monoclinic Sn<sub>2</sub>PbGeSe<sub>2</sub>Te<sub>2</sub> in Pm, no. 6, (001) in-plane biaxial strain of -1.6% by HISS → theoretical VBM–CBM gap 0.26 eV
orthorhombic strontium orthogermanate in Pnma, no. 62 by HSE → theoretical VBM–CBM gap 5.55 eV